With DFT-r2SCAN, we obtain for Mg2Zn3Zr (space group P4/mmm, No. 123) a magnitude of the Zr quadrupole coupling constant of 15.4 MHz and a max. NQR freq. (Zr) of 4.63 MHz. With PBEsol+SOC, we obtain for CrCuIn2S4 (space group Amm2, No. 38) a total magnetic moment per atom of 0.59 μB/atom. With r2SCAN+rVV10, we obtain for Cs3Pr2Se6Y (space group C2/m, No. 12) an average electron effective mass of 0.50 m0. With DFT-r2SCAN, we obtain for O3Sn2Zn (space group Imm2, No. 44) an optical dielectric constant calculated with r2SCAN of 5.61. Calculations on CoO9P3 (space group P-1, No. 2) with r2SCAN+U yield a ΔEf of -2.09 eV/atom. Calculations on CaCu2F8 (space group I422, No. 97) with DFT-r2SCAN yield a first-neighbor distance r(Cu–F) of 1.75 Å and a first-neighbor distance r(Ca–F) of 2.35 Å. With DFT-r2SCAN, we obtain for Ni2PdS4 (space group Cmmm, No. 65) (at 12 GPa) a softest optical mode frequency at q = 0 (negative if unstable) of 97.28 1/cm. With r2SCAN+U, we obtain for AsCaFeO5 (space group P212121, No. 19) a mean atomic volume of 12.6 Å3/atom. With DFT-r2SCAN, we obtain for Ba4C2CuNaO10 (space group I-42m, No. 121) (at 3 GPa) a softest optical mode frequency at q = 0 (negative if unstable) of 39.50 1/cm, a one-third of the trace of the high-frequency dielectric tensor of 3.549, an isotropically averaged refractive index n(λ → ∞) of 1.884 and an optical anisotropy Δn (ne − no) of -0.064. Calculations on NaIn2GaI4 (space group P2/m) (-1.5% uniaxial strain along [001]) with DFT-PBEsol (remark: doubtful) yield a one-third of the trace of the high-frequency dielectric tensor of 7.289 and an isotropically averaged refractive index n(λ → ∞) of 2.700. With DFT-r2SCAN, we obtain for Al3Mn4V (space group P4/mmm, No. 123) a ΔEf of -0.29 eV/atom. With DFT-HSE06, we obtain for Br8LaPb2Rb (space group P2/m, No. 10) a calculated direct gap Eg^dir of 3.82 eV, a bandgap calculated with spin–orbit coupling (SOC) of 3.25 eV and a calculated Eg^dir (with SOC) of 3.25 eV. Calculations on lead titanate (PbTiO3) (space group C2/m, No. 12) with r2SCAN+rVV10 yield a depth of the monolayer valence band maximum below the vacuum level of 5.60 eV, a monolayer electron affinity χ of 2.22 eV, a monolayer thickness between outermost atomic centers of 4.61 Å, an interlayer d-spacing of the bulk of 5.75 Å and a shortest distance between atoms in adjacent layers of 2.80 Å. Calculations on KCl(100) with a HoRh(110) overlayer with r2SCAN+rVV10 (remark: this method failed a lab check: work of separation) yield a work of separation of 0.47 J/m^2. With DFT-r2SCAN, we obtain for CSi3Ti5 (space group P63/mcm, No. 193) a temperature coefficient of resistance (TCR) at 300 K of 0.39 % per K, an electrical resistivity at 77 K of 8.1 μΩ cm, a 300 K resistivity of a 8 nm line along the most conductive of the three axes of 45 μΩ cm, a current-weighted electron mean free path at 300 K of 2.9 nm, a transport relaxation time τtr (Drude model, 300 K) of 8.0 fs and an electronic thermal conductivity κe at 300 K estimated using the Wiedemann-Franz law of 12 W m-1 K-1. Calculations on Ir5Sc2Sn (space group Pbam, No. 55) with DFT-r2SCAN (remark: metallic, and in good metals electrons carry most of the heat) yield a bulk/shear modulus ratio of 1.99, a longitudinal speed of sound of 4.97 km/s, a shear sound velocity of 2.73 km/s, an average sound velocity of 3.04 km/s, a Debye temperature (ΘD) of 361 K and a minimum lattice thermal conductivity κ_min of 0.92 W m-1 K-1. Calculations on a HgCdTe2(001) [zincblende (100)]/OsAl2(001) heterostructure with r2SCAN+rVV10 with HSE06 band edges yield a valence band offset of HgCdTe2 with respect to OsAl2 of -0.06 eV and a conduction band offset of HgCdTe2 with respect to OsAl2 of -0.66 eV. With r2SCAN+rVV10, we obtain for amorphous silicon-boron (60 at.% Si and 40 at.% B, density 2.215 g/cm³) (remark: a learned potential made the glass; this method failed its lab check; its conductivities tend to be low) a harmonic Allen-Feldman heat conductivity at 300 K of 0.724 W m-1 K-1 and a thermal diffusivity at 300 K of 0.390 mm²/s. With DFT-r2SCAN, we obtain for CrNi4 (space group I4/m, No. 87) a calculated Eg of 0.00 eV. With r2SCAN with HSE06 band edges, we obtain for an O monovacancy in lanthanum lutetium oxide (LaLuO3) (space group Pnma, No. 62) (site 4c at 0.45 0.25 0.62, in the growth that favours it most) (remark: further charges may be stable) an energy of defect formation with the Fermi level at the gap centre of -0.14 eV. Calculations on BrCaCl5MgTl2 (space group P1, No. 1) with DFT-PBEsol yield a mean interatomic distance between bromine and its 2 nearest neighbouring atoms of 2.781 Å. With DFT-r2SCAN, we obtain for the (0001) surface plane of Fe6Ge4Li (space group R-3m, No. 166) (top layer 3 Fe, then Ge) a vacuum work function of 4.64 eV. Calculations on Co4PtSc5 (space group P4/mmm, No. 123) with DFT-r2SCAN yield a density of states at the Fermi energy of 0.35 per eV per atom. Calculations on At5BiSr4 (space group C2/m, No. 12) with r2SCAN+rVV10 yield a ΔEf of -1.56 eV/atom. Calculations on O24P6SbV3 (space group P1, No. 1) with DFT-r2SCAN yield a B0 of 62 GPa. With r2SCAN+rVV10, we obtain for La3PI3 (space group I4132) a Vzz at the La nucleus of 5.77 ×10²¹ V/m², a La-site field-gradient asymmetry parameter of 0.41, a magnitude of the La quadrupole coupling constant of 28.7 MHz, a max. NQR freq. (La) of 6.05 MHz, a Vzz at the P nucleus of 0.36 ×10²¹ V/m² and a P-site field-gradient asymmetry parameter of 0.00. With DFT-r2SCAN, we obtain for Al4Ni2PdRu (space group R-3m, No. 166) a reflectance trough wavelength of 400 nm and a reflectivity at the dip wavelength of 34 %. With DFT-r2SCAN, we obtain for FeB-type zirconium monogermanide (at 600 K) a third- to second-order force ratio F3/F2 in percent at classical thermal displacements of 19, a percent 4-phonon contribution to τ⁻¹ of heat-carrying phonons of 13 and a percentage of lattice thermal conductivity from wave-like tunnelling of 3. Calculations on B4CoFe4Pd3 (space group Amm2, No. 38) with DFT-PBEsol yield a mean atomic volume of 9.9 Å3/atom. Calculations on BaH2SSr (space group C2/m, No. 12) with DFT-r2SCAN yield a mean interatomic distance between barium and its 4 nearest neighbouring atoms of 2.714 Å and a mean interatomic distance between strontium and its 4 nearest neighbouring atoms of 2.614 Å. With r2SCAN+U, we obtain for AmCr2LaO6 (space group Pmc21, No. 26) a m*_DOS (electrons) of 12 m0, an effective density of states in the conduction band at 300 K of 1.1e+21 per cm³, a gap to the next-higher conduction band in the same spin channel of 0.00 eV, an energy distance to the bottom of the conduction band of opposite spin of 1.52 eV, a mh of 12 m0 and a mh* (DOS) of 6.8 m0. With r2SCAN+rVV10, we obtain for the (112) surface plane of tungsten trioxide (WO3) (space group P4/nmm, No. 129) a surface formation energy of 0.65 J/m^2.